{"formula": "In3AsTe3", "sg": "Cm", "case": "conduction electrons", "xc": "HSE06 + spin-orbit coupling", "Seebeck coefficient at 600 K (doping 1e+18 per cm³) [μV/K]": -267, "Seebeck coefficient at 600 K (doping 1e+19 per cm³) [μV/K]": -121}
{"formula": "ZrSi2O6", "sg": "C2/c", "case": "conduction electrons", "xc": "r2SCAN + spin-orbit coupling", "remark": "The electrons are so heavy that they may hop rather than move in bands, which the calculation assumes", "Seebeck coefficient at 600 K (doping 1e+18 per cm³) [μV/K]": -820, "Seebeck coefficient at 600 K (doping 1e+19 per cm³) [μV/K]": -621, "Seebeck coefficient at 600 K (doping 1e+20 per cm³) [μV/K]": -423, "Seebeck coefficient at 600 K (doping 1e+21 per cm³) [μV/K]": -223}
{"formula": "wurtz-stannite Li2CdSiS4", "case": "conduction electrons", "xc": "r2SCAN + spin-orbit coupling", "Seebeck coefficient at 600 K (doping 1e+18 per cm³) [μV/K]": -446, "Seebeck coefficient at 600 K (doping 1e+19 per cm³) [μV/K]": -254, "Seebeck coefficient at 600 K (doping 1e+20 per cm³) [μV/K]": -100}
{"formula": "Al(SO4)F", "sg": "C2/c", "case": "conduction electrons", "xc": "HSE06 + spin-orbit coupling", "Seebeck coefficient at 600 K (doping 1e+18 per cm³) [μV/K]": -500, "Seebeck coefficient at 600 K (doping 1e+19 per cm³) [μV/K]": -304, "Seebeck coefficient at 600 K (doping 1e+20 per cm³) [μV/K]": -129}
{"formula": "Na3TlO2", "sg": "Pnma", "case": "conduction electrons", "xc": "r2SCAN + spin-orbit coupling", "Seebeck coefficient at 600 K (doping 1e+18 per cm³) [μV/K]": -616, "Seebeck coefficient at 600 K (doping 1e+19 per cm³) [μV/K]": -418, "Seebeck coefficient at 600 K (doping 1e+20 per cm³) [μV/K]": -224, "Seebeck coefficient at 600 K (doping 1e+21 per cm³) [μV/K]": -65}
{"formula": "Ca4MgSe5", "sg": "R-3m", "case": "conduction electrons", "xc": "r2SCAN + spin-orbit coupling", "Seebeck coefficient at 600 K (doping 1e+18 per cm³) [μV/K]": -591, "Seebeck coefficient at 600 K (doping 1e+19 per cm³) [μV/K]": -393, "Seebeck coefficient at 600 K (doping 1e+20 per cm³) [μV/K]": -202, "Seebeck coefficient at 600 K (doping 1e+21 per cm³) [μV/K]": -53}
{"formula": "Bi4Se3S3", "sg": "Pmc21", "case": "electrons", "xc": "HSE06 + spin-orbit coupling", "Seebeck coefficient at 600 K (doping 1e+18 per cm³) [μV/K]": -572, "Seebeck coefficient at 600 K (doping 1e+19 per cm³) [μV/K]": -374, "Seebeck coefficient at 600 K (doping 1e+20 per cm³) [μV/K]": -181, "Seebeck coefficient at 600 K (doping 1e+21 per cm³) [μV/K]": -43}
{"formula": "2H-gallium(II) sulfide", "case": "conduction electrons", "xc": "HSE06 + spin-orbit coupling", "Seebeck coefficient at 600 K (doping 1e+18 per cm³) [μV/K]": -632, "Seebeck coefficient at 600 K (doping 1e+19 per cm³) [μV/K]": -434, "Seebeck coefficient at 600 K (doping 1e+20 per cm³) [μV/K]": -241, "Seebeck coefficient at 600 K (doping 1e+21 per cm³) [μV/K]": -83}
{"formula": "ScPSe2S2", "sg": "P-1", "case": "conduction electrons", "xc": "HSE06 + spin-orbit coupling", "Seebeck coefficient at 600 K (doping 1e+18 per cm³) [μV/K]": -616, "Seebeck coefficient at 600 K (doping 1e+19 per cm³) [μV/K]": -418, "Seebeck coefficient at 600 K (doping 1e+20 per cm³) [μV/K]": -224, "Seebeck coefficient at 600 K (doping 1e+21 per cm³) [μV/K]": -62}
{"formula": "Ca3SnH2", "sg": "Cmcm", "case": "conduction electrons", "xc": "HSE06 + spin-orbit coupling", "Seebeck coefficient at 600 K (doping 1e+18 per cm³) [μV/K]": -422, "Seebeck coefficient at 600 K (doping 1e+19 per cm³) [μV/K]": -259, "Seebeck coefficient at 600 K (doping 1e+20 per cm³) [μV/K]": -98}
{"formula": "antifluorite rubidium selenide", "case": "holes", "xc": "HSE06 + spin-orbit coupling", "remark": "The holes are so heavy that they may hop rather than move in bands, which the calculation assumes", "Seebeck coefficient at 600 K (doping 1e+18 per cm³) [μV/K]": 820, "Seebeck coefficient at 600 K (doping 1e+19 per cm³) [μV/K]": 622, "Seebeck coefficient at 600 K (doping 1e+20 per cm³) [μV/K]": 424, "Seebeck coefficient at 600 K (doping 1e+21 per cm³) [μV/K]": 228}
{"formula": "Ca5As4", "sg": "Cmce", "case": "holes", "xc": "HSE06 + spin-orbit coupling", "Seebeck coefficient at 600 K (doping 1e+18 per cm³) [μV/K]": 534, "Seebeck coefficient at 600 K (doping 1e+19 per cm³) [μV/K]": 346, "Seebeck coefficient at 600 K (doping 1e+20 per cm³) [μV/K]": 163, "Seebeck coefficient at 600 K (doping 1e+21 per cm³) [μV/K]": 56}
{"formula": "Gd2S3-type Y2O3", "sg": "Pnma", "case": "holes", "xc": "HSE06 + spin-orbit coupling", "Seebeck coefficient at 600 K (doping 1e+18 per cm³) [μV/K]": 793, "Seebeck coefficient at 600 K (doping 1e+19 per cm³) [μV/K]": 595, "Seebeck coefficient at 600 K (doping 1e+20 per cm³) [μV/K]": 397, "Seebeck coefficient at 600 K (doping 1e+21 per cm³) [μV/K]": 202}
{"formula": "YSiF7", "sg": "P2_1", "case": "holes", "xc": "HSE06 + spin-orbit coupling", "remark": "The holes are so heavy that they may hop rather than move in bands, which the calculation assumes", "Seebeck coefficient at 600 K (doping 1e+18 per cm³) [μV/K]": 905, "Seebeck coefficient at 600 K (doping 1e+19 per cm³) [μV/K]": 707, "Seebeck coefficient at 600 K (doping 1e+20 per cm³) [μV/K]": 508, "Seebeck coefficient at 600 K (doping 1e+21 per cm³) [μV/K]": 312}
{"formula": "In2SeS", "sg": "P3m1", "case": "holes", "xc": "HSE06 + spin-orbit coupling", "Seebeck coefficient at 600 K (doping 1e+18 per cm³) [μV/K]": 582, "Seebeck coefficient at 600 K (doping 1e+19 per cm³) [μV/K]": 384, "Seebeck coefficient at 600 K (doping 1e+20 per cm³) [μV/K]": 198, "Seebeck coefficient at 600 K (doping 1e+21 per cm³) [μV/K]": 62}
{"formula": "ScGaS3", "sg": "Pnma", "case": "holes", "xc": "r2SCAN + spin-orbit coupling", "Seebeck coefficient at 600 K (doping 1e+18 per cm³) [μV/K]": 705, "Seebeck coefficient at 600 K (doping 1e+19 per cm³) [μV/K]": 507, "Seebeck coefficient at 600 K (doping 1e+20 per cm³) [μV/K]": 313, "Seebeck coefficient at 600 K (doping 1e+21 per cm³) [μV/K]": 141}